First-principles data

crystal	symmetry	method	result
ScAl3O6	No. 146	rigid-ion Morse (force field)	unit-cell volume (hexagonal axes) 276.5 Å³; number of atoms in the cell 30
Fe2BeAl3	No. 227	r²SCAN	unit cell volume (Z = 16) 1203 Å³
KLiCdS2	No. 12	r2SCAN50+SOC	unit cell volume 489.3 Å³; number of formula units Z 4
Pb6SSeTe4	Cm	PBEsol	unit cell volume (Z = 2) 749.2 Å³
wurtzite cadmium monosulfide	-	PBEsol	volume of the unit cell (Z = 2) 98.45 Å³
MgZn3Se4	No. 8	MACE-MPA-0 (machine-learned potential)	unit cell volume 394.2 Å³; number of formula units Z 2
Sr2BiTaO6	No. 25	PET-OMAD-S+D3(BJ) (machine-learned potential)	volume of the unit cell (Z = 1) 160.1 Å³
CsCl-type VRu	-	MACE-MPA-0 (machine-learned potential)	cell volume 27.13 Å³; number of atoms in the cell 2
Sm2Co2InSn3	No. 63	PBE	unit cell volume 710.4 Å³; number of formula units Z 4
Sn2ScTaO6	No. 123	SevenNet-l3i5 (machine-learned potential)	cell volume 135.8 Å³; number of formula units Z 1
CaSn4Se6	P1	r2SCAN+rVV10	volume of the unit cell (Z = 1) 313.5 Å³
BaSnNbN3	No. 14	r²SCAN	unit cell volume (Z = 4) 416.9 Å³
LiZnB2	P-6m2	PBE	volume of the conventional unit cell (4 atoms) 41.76 Å³; volume per atom 10.44 Å³
Ag3Ni2F7	No. 38	r2SCAN+U	conventional cell volume (Z = 2) 316.6 Å³; volume per atom 13.19 Å³
KLiCdO2	P3m1	MACE-MPA-0 (machine-learned potential)	volume of the unit cell (Z = 1) 76.13 Å³
Ti2PdNiSi4	No. 6	PET-OMat-S (machine-learned potential)	cell volume 114.2 Å³; number of atoms in the cell 8; volume per atom 14.28 Å³